Computed values

- KAlP4O12 (space group No. 12): r2SCAN ΔE(VB1–VB2) 0.04 eV
- InGaAlSb3 (space group No. 44): r²SCAN+rVV10 ΔE(VB1–VB2) 0.00 eV